tetragonal Sr$_{2}$BiF$_{2}$ (I4/mmm, #139) / DFT (r2SCAN) / energy above the convex hull: 0.0 meV/atom / cohesive energy: 4.49 eV/atom / DOS at E$_{F}$: 0.14 per eV per atom / γ$_{band}$: 1.65 mJ/(mol K²) / theoretical density: 5.89 g/cm3 / E$_{form}$ (SOC): -2.964 eV/atom
Mg5Au6Ga (Immm) / DFT (r2SCAN) / energy above the convex hull: 19 meV/atom / cohesive energy: 3.19 eV/atom / DOS at E$_{F}$: 0.26 per eV per atom / γ$_{band}$: 7.2 mJ/(mol K²) / theoretical density: 10.96 g/cm3 / E$_{form}$ (SOC): -0.541 eV/atom